Simulation summary

formula  space group  method  remark  magnetic moment [μB/formula unit]
CrNbN  No. 129  r2SCAN+rVV10  -  0.00
actinium trichloride  No. 176  r2SCAN+rVV10  -  0.00
CoAu2InSb  P3m1  DFT-PBE  another spin order may be lower  1.61
ScCuZnGa  No. 216  DFT-r2SCAN  -  0.00
LiCuO2  No. 59  r2SCAN+U+rVV10  -  0.00
nickel(II) oxide  No. 225  DFT-r2SCAN  not the ground state  2.0
VTi2Pt2S10  P-3m1  SCAN+rVV10  another spin order may be lower  1.01
CuFe3Cr8S16  No. 115  DFT-r2SCAN  -  11.00
Ir5Zn2GeB2  No. 47  DFT-r2SCAN  -  0.00
MnPd2In  No. 139  DFT-PBEsol  other calculations of this phase find no net moment  4.14
full-Heusler MnRh2Ge  -  AM05  -  4.62
GeSb4Se4  No. 164  r2SCAN+rVV10  -  0.00